Simulation summary

RbInI2 [C2/c, monoclinic] was studied in r²SCAN, where its volume of the unit cell equals 754.5 Å³ and its number of formula units Z equals 4.
Co4Fe [R-3m, rhombohedral] was studied in MACE-MPA-0 (machine-learned potential), where its unit cell volume (hexagonal axes) equals 167.9 Å³ and its number of formula units Z equals 3.
Within r²SCAN, FrNa2Li3P2 [R-3m, rhombohedral] is found to have a conventional cell volume (hexagonal axes) of 599.9 Å³ and a number of atoms in the cell of 24.
Within r²SCAN, rock-salt AgF [Fm-3m] is found to have a cell volume (Z = 4) of 119.2 Å³.
Y2CS [P63/mmc, hexagonal] was studied in HSE06, where its unit cell volume (8 atoms) equals 152.7 Å³ and its volume per atom equals 19.09 Å³.
InAlSb2 [P-4m2, tetragonal] was studied in GGA-PBEsol, where its unit-cell volume equals 254.9 Å³ and its number of formula units Z equals 2.
Within MACE-MPA-0+D3(BJ) (machine-learned potential), GaBAs2 [R3m, rhombohedral] is found to have a cell volume V (hexagonal axes, Z = 3) of 217.4 Å³.
MgZnSe2 [P3m1] was studied in HSE06, where its unit-cell volume (4 atoms) equals 90.72 Å³.
zinc-blende GaAs [F-43m] was studied in MS-B86bl, where its unit cell volume (Z = 4) equals 188.0 Å³.
Y2Cu4As5 [I4/mmm] was studied in HSE06, where its volume of the conventional unit cell (22 atoms) equals 391.7 Å³ and its volume per atom equals 17.80 Å³.
Within N12, ordered Mg0.5Hg0.5S [R3m, rhombohedral] is found to have a cell volume (hexagonal axes, 12 atoms) of 284.6 Å³ and a volume per atom of 23.72 Å³.
Within r2SCAN+rVV10, InBi5 [Cmmm] is found to have a cell volume V of 370.0 Å³ and a number of formula units Z of 2.